First-principles data

Within r2SCAN meta-GGA, HfIn<sub>6</sub>Y (P4/mmm, tetragonal) is found to have a CIELAB lightness L* of 85, an a* of -3, a b* of 2 and a chroma (C*<sub>ab</sub>) of 4.
Bi<sub>2</sub>CaGa (P4/mmm, tetragonal) was studied in r²SCAN+rVV10, where its CIELAB lightness L* equals 89, its a* equals 1, its b* equals 2 and its chroma (C*<sub>ab</sub>) equals 2.
Within r2SCAN meta-GGA, BaNi<sub>2</sub>Zn (R-3m, rhombohedral) is found to have a CIELAB lightness L* of 77, an a* of 2, a b* of -3 and a chroma (C*<sub>ab</sub>) of 3.
HfMg<sub>3</sub>Pt<sub>2</sub> (Pmc2<sub>1</sub>, orthorhombic) was studied in r2SCAN meta-GGA, where its CIELAB lightness L* equals 82, its a* equals 0.00, its b* equals 4 and its chroma (C*<sub>ab</sub>) equals 4.
hexagonal Mg<sub>2</sub>Ni (P6<sub>2</sub>22, hexagonal) was studied in r2SCAN meta-GGA, where its CIELAB lightness L* equals 80, its a* equals 1, its b* equals -8 and its chroma (C*<sub>ab</sub>) equals 8.
Within r²SCAN+rVV10, ClPtTe (P4<sub>2</sub>/mmc, tetragonal) is found to have a CIELAB lightness L* of 77, an a* of -4, a b* of 5 and a chroma (C*<sub>ab</sub>) of 6.
Within r2SCAN meta-GGA, HfMo2 (I4/mmm) is found to have a CIELAB lightness L* of 81, an a* of -1, a b* of 0.00 and a chroma (C*<sub>ab</sub>) of 1.
Within r2SCAN meta-GGA, Ag<sub>3</sub>In<sub>3</sub>Zr<sub>2</sub> (Pmmm, orthorhombic) is found to have a CIELAB lightness L* of 72, an a* of 0.00, a b* of 0.00 and a chroma (C*<sub>ab</sub>) of 1.
Ca<sub>2</sub>Ga<sub>5</sub>Pd<sub>3</sub> (Ibam, orthorhombic) was studied in r2SCAN meta-GGA, where its CIELAB lightness L* equals 82, its a* equals 1, its b* equals 10 and its chroma (C*<sub>ab</sub>) equals 10.
Within r2SCAN meta-GGA, InNi<sub>3</sub>Y<sub>3</sub> (Cmcm, orthorhombic) is found to have a CIELAB lightness L* of 79, an a* of 0.00, a b* of 1 and a chroma (C*<sub>ab</sub>) of 1.
CuPd<sub>4</sub>Sn (C2/m, monoclinic) was studied in r2SCAN meta-GGA, where its CIELAB lightness L* equals 81, its a* equals 1, its b* equals 6 and its chroma (C*<sub>ab</sub>) equals 6.
Within r2SCAN meta-GGA, Rh<sub>3</sub>Ti<sub>4</sub>V (I4/mmm, tetragonal) is found to have a CIELAB lightness L* of 85, an a* of -2, a b* of 12 and a chroma (C*<sub>ab</sub>) of 12.
CaMgCu2 (R-3m) was studied in r2SCAN meta-GGA, where its CIELAB lightness L* equals 88, its a* equals -2, its b* equals 7 and its chroma (C*<sub>ab</sub>) equals 8.
Within r2SCAN meta-GGA, Y5Ir3 (P63/mcm) is found to have a CIELAB lightness L* of 78, an a* of 2, a b* of 1 and a chroma (C*<sub>ab</sub>) of 2.
CuF<sub>2</sub>La<sub>2</sub>N<sub>2</sub> (I4/mmm, tetragonal) was studied in r2SCAN meta-GGA, where its CIELAB lightness L* equals 43, its a* equals 9, its b* equals 0.00 and its chroma (C*<sub>ab</sub>) equals 9.
Al<sub>4</sub>PdSc (Cmcm, orthorhombic) was studied in r2SCAN meta-GGA, where its CIELAB lightness L* equals 82, its a* equals -1, its b* equals 0.00 and its chroma (C*<sub>ab</sub>) equals 1.
Within r2SCAN meta-GGA, AuNTiZr<sub>2</sub> (P4/mmm, tetragonal) is found to have a CIELAB lightness L* of 77, an a* of 1, a b* of 1 and a chroma (C*<sub>ab</sub>) of 1.
Al<sub>2</sub>MnTi (P4/mmm, tetragonal) was studied in r2SCAN meta-GGA, where its CIELAB lightness L* equals 76, its a* equals 0.00, its b* equals 4 and its chroma (C*<sub>ab</sub>) equals 4.
Within r2SCAN meta-GGA, Ge<sub>2</sub>IrMg (Cmcm, orthorhombic) is found to have a CIELAB lightness L* of 74, an a* of 2, a b* of -2 and a chroma (C*<sub>ab</sub>) of 3.
Within r2SCAN meta-GGA, CuPdRh (P4/nmm, tetragonal) is found to have a CIELAB lightness L* of 87, an a* of 0.00, a b* of 2 and a chroma (C*<sub>ab</sub>) of 3.
Within r2SCAN meta-GGA, ScPd5Au6 (Immm) is found to have a CIELAB lightness L* of 80, an a* of 2, a b* of 1 and a chroma (C*<sub>ab</sub>) of 3.
Within r2SCAN meta-GGA, ordered Ta<sub>1.5</sub>Nb<sub>0.5</sub>Ru (Cmmm, orthorhombic) is found to have a CIELAB lightness L* of 83, an a* of -2, a b* of 2 and a chroma (C*<sub>ab</sub>) of 2.
Ag<sub>5</sub>Mg<sub>3</sub> (Cmmm, orthorhombic) was studied in r2SCAN meta-GGA, where its CIELAB lightness L* equals 86, its a* equals 6, its b* equals -4 and its chroma (C*<sub>ab</sub>) equals 7.
AuH<sub>3</sub>Ti<sub>3</sub> (Pm-3n, cubic) was studied in r2SCAN meta-GGA, where its CIELAB lightness L* equals 79, its a* equals -3, its b* equals 2 and its chroma (C*<sub>ab</sub>) equals 4.